First-principles data

orthorhombic ordered CdSe0.75S0.25 (Pmn21); r2SCAN+rVV10; energy above the convex hull 2 meV atom⁻¹; cohesive energy 2.80 eV per atom; theoretical density 5.42 g/cc